compound & space group & theory & hole mobility at 300 K (mean over directions) [cm²/(V s)] & hole mobility at 300 K (in the basal plane) [cm²/(V s)] & hole mobility at 300 K (along c) [cm²/(V s)] & hole mobility at 300 K (along the stress) [cm²/(V s)] & hole mobility at 300 K (across the stress, on average) [cm²/(V s)] \\
\hline
TiSi3C4 & P3m1 & PBEsol on HSE06 bands + SOC & 79.65 & 110.5 & 17.88 & 110.5 & 64.21 \\